Ag2GaAlS4 (I-4, No. 82), H at an interstitial site, Δμ at the growth limit of lowest defect ΔH_f / r²SCAN with HSE06 band edges / formation energy (E_F = E_g/2) 1.58 eV
CrVS3 (R-3, No. 148) / r2SCAN / absolute value of the nuclear quadrupole coupling constant of vanadium 4.92 MHz / V NQR frequency ν_NQR (highest line) 0.943 MHz / V_zz at the S nucleus -5.38 ×10²¹ V/m² / asymmetry parameter η of the S EFG tensor 0.07 / absolute value of the nuclear quadrupole coupling constant of sulfur 9.03 MHz / S NQR frequency ν_NQR (highest line) 4.52 MHz
Ca2Ag7Al3 (P2/m, No. 10) / r2SCAN / single-crystal elastic constant C44 32.4 GPa / single-crystal elastic constant C55 32.1 GPa / single-crystal elastic constant C66 34.9 GPa / single-crystal elastic constant C15 -1.5 GPa / single-crystal elastic constant C25 0.0 GPa / single-crystal elastic constant C35 4.7 GPa
SnTi3S8 (C2/m) / r²SCAN+D3(BJ) (remark: without LO-TO splitting) / highest-frequency Γ mode without LO–TO splitting 397 cm-1